DFT results

| compound | space group | theory | remark | result |
|---|---|---|---|---|
| triclinic IrSc₂Lu₄O₁₂ | P1 | HSE06 | another spin order may be lower | total magnetic moment 3.00 μB per formula unit |
| monoclinic InMg₂CuSe₄ | Cm | r2SCAN+rVV10 | - | total spin moment 0.00 μB per formula unit |